Simulation summary

Calculations on monoclinic Mg₆ZnAlSbTe₇ (space group Pm) (start: r²SCAN) with G0W0@r²SCAN yield a minimum direct band gap Eg (G0W0 on r2SCAN) of 3.13 eV and a ΔEg (direct minus fundamental, G0W0 from r²SCAN) of 0.00 eV.